Computed values

crystal  space group  system  method  remark  result  lab value
BPN3H9  P21/c  -  DFT-HSE06  -  calculated min. direct gap 6.62 eV; calculated E_gap with SO coupling 6.62 eV  -
CdZn4Se4S  Imm2, #44  -  DFT-r2SCAN  -  optical dielectric constant 6.25; ionic permittivity 3.25; RI 2.50; refractive index anisotropy (Δn) 0.009; below-gap reflectance 0.184; optical polarizability 35.2 Å³ per formula unit  -
V5Ru3  Cmmm, #65  -  DFT-r2SCAN  -  plasma frequency ωp 4.33 eV; Fermi velocity vF (rms) 3.84 ×10⁵ m/s; figure of merit ρ0λ 11.4 ×10⁻¹⁶ Ω m²; smallest principal plasma frequency 3.92 eV; highest plasma frequency ωp in any direction 4.53 eV; product of resistivity and electron mean free path along the most favourable axis 10.1 ×10⁻¹⁶ Ω m²  -
La2Pd6GaSi  Pmmn, #59  -  DFT-r2SCAN  -  abs. cross section per particle volume (small sphere in water, 400–700 nm) 20 μm²/μm³; abs. cross section per particle volume (small sphere in water, 700–1350 nm) 5.6 μm²/μm³  -
Ba3Au4In4  I-43m  -  DFT-r2SCAN  -  abs. cross section per particle volume (small sphere in water, 400–700 nm) 22 μm²/μm³; abs. cross section per particle volume (small sphere in water, 700–1350 nm) 8.1 μm²/μm³  -
Zr3GeO8(001) covered by CaO2(001)  -  -  r²SCAN+rVV10  -  W_sep 0.66 J/m²; shortest interatomic distance across the interface 2.17 angstrom; interfacial dipole shift -0.66 eV  -
Cs4Rb2AuO  Cm, #8  -  DFT-r2SCAN  -  number of electrons in occupied 2p states per O atom 5.4; normalized first moment of the occupied O 2p projected density of states about EF -1.71 eV  -
BiInS3  P21/m, #11  F at the S position, on the 2e position, fractional coordinates 0.43, 0.25, 0.15  r²SCAN+rVV10 with HSE06 band edges  further charges may be stable  number of unpaired spins in charge state +1 0.00; number of unpaired spins in charge state 0 1  -
elemental selenium  C2221, #20  -  DFT-HSE06  -  optical dielectric constant 7.07; RI 2.66; refractive index anisotropy (Δn) 0.527; below-gap reflectance 0.206; optical polarizability 4.67 Å³ per formula unit  Se (amorphous): electronic permittivity = 6.6 (298 K); Se (amorphous, vitreous): refractive index = 2.4969 (at 1152 nm); Se (trigonal, P3121): size of the birefringence = 1.04
LaAg(CO3)2  C2/c, #15  -  r²SCAN shifted to the HSE06 gap  -  real part of the refractive index for E ∥ b at 589 nm 1.69; c-axis refractive index at 589 nm 1.77; refractive index at 589 nm normal to the bc plane 1.82  -
HfPt2SSe5  Cm, #8  -  rev-vdW-DF2  -  conduction-band effective mass 0.34 m_e  -
Ag24Mg7InF48  P-1, #2  -  DFT-r2SCAN  -  crystal density 5.87 g/cc; E_compound − E_competing phases 30 meV atom⁻¹; crystal binding energy relative to isolated atoms 3.54 eV per atom; D(EF) 0.24 per eV per atom  -
Mg5MnCl12  C2/m, #12  -  r²SCAN+U+rVV10  -  number of electrons in occupied 3d states per Mn atom 5.2; VBM-referenced center of mass of the occupied Mn 3d partial DOS -2.58 eV; number of electrons in occupied 3p states per Cl atom 5.7; VBM-referenced center of mass of the occupied Cl 3p partial DOS -2.33 eV  -
Sm2Sn2O7  Fd-3m  at 300 K  DFT-r2SCAN  -  cubic anharmonic force as a percentage of the harmonic force at classical thermal displacements 14; 4ph percentage of the scattering rate of heat-carrying modes 9; percentage contribution of tunneling to thermal conductivity 9  -
MnSnO4  I-4m2  -  r²SCAN+U  may be too low, without LO-TO splitting  phonon cut-off frequency ν_max 810 cm⁻¹  -
TmOI(001) contacted by NbRu(111)  -  -  r²SCAN+rVV10 with HSE06 band edges  this method failed a lab check: a barrier's change between two metals on one substrate; 4f levels left out  electron barrier height 0.90 eV; hole barrier height 3.12 eV  -
Ba12RhPd5(001)  C2/m, #12  outermost layer 3 Ba, subsurface RhPd2 and, on the other side, outermost layer 3 Ba, subsurface 3 Pd  r²SCAN+rVV10  -  averaged surface energy E_surf 0.28 J/m²; E_cleav 34.8 meV Å⁻²; average isotropic surface stress (positive = tensile) -0.1 N/m  -
amorphous aluminum-hafnium-oxygen (25 at.% Al, 12.5 at.% Hf and 62.5 at.% O)  -  Co interstitial  DFT-HSE06  this method missed its lab check; a learned potential made the glass; often inside a band  standard deviation over sites of the vertical charge transition level above the VBM, charge +2 to +3 0.25 eV  -
Au7Al3  P63mc, #186  Cd at the Al position, site fraction 1/12  optPBE-vdW  doubtful: it includes the strain energy of another functional's geometry  ΔE_sub 0.79 eV  -
Hg4SiGe3Te4  P3m1, #156  (0001) biaxial strain, ε = -1.5%  DFT-r2SCAN  -  minimum optical phonon frequency ω_min at the Γ point (imaginary modes negative) 35.40 cm⁻¹  -
KBa2V2F11  C2/m  -  r²SCAN+U  -  effective mass of electrons along the crystallographic b axis 16 m_e; conduction-band effective mass along c 18 m_e  -
MgHgO2  C2/c, #15  T = 300 K  DFT-r2SCAN  -  cubic anharmonic force as a percentage of the harmonic force at classical thermal displacements 17; 4ph percentage of the scattering rate of heat-carrying modes 9; percentage contribution of tunneling to thermal conductivity 3  -
RbPbInCl6  P-31c, #163  -  r²SCAN+rVV10  -  incompressibility 16 GPa  -
RhIrAl2  Fm-3m, #225  -  DFT-r2SCAN  -  incompressibility 233 GPa  -